Simulation summary

Q: What does MACE-MPA-0 (a learned potential that was trained on PBE), at its own relaxed structure and not DFT's give for alpha-SrSiO3 (C2/c)?
A: The unit cell volume (Z = 12) is 928.2 Å³.

Task: estimate the GFN1-xTB (tight binding) result for SnSi₄C₂Ge₃ (Cm, monoclinic).
Answer: unit cell volume 354.3 Å³ and number of formula units Z 2

Q: What does r2SCAN meta-GGA give for Pb₂SSe (P4/mmm, tetragonal)?
A: The unit cell volume is 112.4 Å³, the number of atoms in the cell is 4 and the volume per atom is 28.10 Å³.

Q: What does r2SCAN meta-GGA give for Mg₅NiZn₄ (P4/mmm, tetragonal)?
A: The unit cell volume (10 atoms) is 165.3 Å³ and the volume per atom is 16.53 Å³.

Task: estimate the PET-MAD-S 1.6+D3(BJ) (machine-learned potential) result for AsSbSTe₂ (R3m, rhombohedral).
Answer: unit cell volume (hexagonal axes) 416.8 Å³ and number of formula units Z 3

Task: estimate the r2SCAN meta-GGA result for Sc₂SeS (R3̄m, rhombohedral).
Answer: unit cell volume (hexagonal axes) 228.1 Å³ and number of atoms in the cell 12

Q: What does r2SCAN meta-GGA give for TiSeS (Imma, orthorhombic)?
A: The unit cell volume (Z = 8) is 506.9 Å³.

Task: estimate the GGA-PBEsol result for Ag₂CoSnS₄ (Fmm2, orthorhombic).
Answer: unit cell volume 685.7 Å³ and number of formula units Z 4

Q: What does r2SCAN meta-GGA give for Ti₃AlB₄ (Pmmm, orthorhombic)?
A: The unit cell volume is 82.00 Å³, the number of atoms in the cell is 8 and the volume per atom is 10.25 Å³.

Task: estimate the GGA-PBE result for Cs₂TlBiBr₆ (I4/mmm, tetragonal).
Answer: unit cell volume 884.8 Å³ and number of atoms in the cell 20

Task: estimate the GGA-PBEsol result for AgAu₂In (F4̄3m, cubic).
Answer: unit cell volume 287.4 Å³ and number of formula units Z 4

Q: What does r2SCAN meta-GGA give for Mg₅InGa₆Al₃Te₂₀ (C2, monoclinic)?
A: The unit cell volume is 2319 Å³ and the number of formula units Z is 2.

Q: What does r2SCAN+rVV10 give for Au₂HgAs₂ (Cmcm, orthorhombic)?
A: The unit cell volume (Z = 4) is 483.0 Å³.

Task: estimate the TM result for WCu (P6₃/mmc, hexagonal).
Answer: unit cell volume (Z = 2) 59.56 Å³

Task: estimate the GGA-PBEsol result for Y₂ScRu₂ (C2/c, monoclinic).
Answer: unit cell volume (Z = 4) 420.6 Å³

Task: estimate the GFN1-xTB (tight binding) result for Sn₄SiCGe₄ (P1, triclinic).
Answer: unit cell volume 231.6 Å³ and number of atoms in the cell 10

Task: estimate the PET-OMat-S (machine-learned potential) result for Mg₃ZnSe₄ (I4̄2m, tetragonal).
Answer: unit cell volume 418.1 Å³, number of atoms in the cell 16 and volume per atom 26.13 Å³

Task: estimate the r2SCAN meta-GGA result for zeta-phase Ta₄C₃.
Answer: unit cell volume (hexagonal axes) 257.7 Å³ and number of atoms in the cell 21

Q: What does PET-OMat-S (machine-learned potential) give for TiCo5 (R32)?
A: The unit cell volume (hexagonal axes) is 205.0 Å³ and the number of formula units Z is 3.

Task: estimate the GGA-PBEsol result for Hf₃Pb₂B₄ (P6̄m2, hexagonal).
Answer: unit cell volume 134.5 Å³ and number of formula units Z 1

Task: estimate the r2SCAN meta-GGA result for Ru₆Ge₂Si (P6̄, hexagonal).
Answer: unit cell volume 126.1 Å³ and number of formula units Z 1

Q: What does GGA-PBEsol give for CaS₂ (Immm, orthorhombic)?
A: The unit cell volume (6 atoms) is 135.5 Å³ and the volume per atom is 22.59 Å³.

Task: estimate the GGA-PBEsol result for TmPO₄ (I4₁/amd, tetragonal).
Answer: unit cell volume 274.3 Å³ and number of atoms in the cell 24

Q: What does GFN1-xTB (tight binding) give for SnGe (R3̄m, rhombohedral)?
A: The unit cell volume (hexagonal axes) is 343.8 Å³, the number of formula units Z is 6 and the volume per atom is 28.65 Å³.

Q: What does PET-OMat-S (machine-learned potential) give for AlAg3 (Pm-3m)?
A: The unit cell volume is 68.54 Å³ and the number of atoms in the cell is 4.

Task: estimate the r2SCAN+rVV10 result for Au2SnMoS6 (P1).
Answer: unit cell volume (80 atoms) 1839 Å³

Q: What does r2SCAN meta-GGA give for TiPO4 (Cmcm)?
A: The unit cell volume (24 atoms) is 257.2 Å³ and the volume per atom is 10.72 Å³.

Q: What does GGA-PBEsol give for Li2NiB2 (P4/mbm)?
A: The unit cell volume (10 atoms) is 95.20 Å³.

Task: estimate the HSE06+D3 result for GeO2 (P63/mmc).
Answer: unit cell volume (Z = 2) 63.90 Å³

Q: What does r2SCAN+rVV10 give for Cs₂AgNbS₄ (I4̄, tetragonal)?
A: The unit cell volume (16 atoms) is 502.7 Å³.

Task: estimate the GGA-PBEsol result for RbNa₃Li₄O₄ (Pm, monoclinic).
Answer: unit cell volume 147.2 Å³ and number of atoms in the cell 12

Task: estimate the PET-OMat-S (machine-learned potential) result for Fe3Co2Ni (P4/mmm).
Answer: unit cell volume 68.76 Å³, number of formula units Z 1 and volume per atom 11.46 Å³